DFT results

crystal & symmetry & theory & ΔE vs. P2/m order [meV per atom] \\
\hline
Li2YScTe4 & Cmmm, no. 65 & SevenNet-l3i5 (machine-learned potential) & 53.70 \\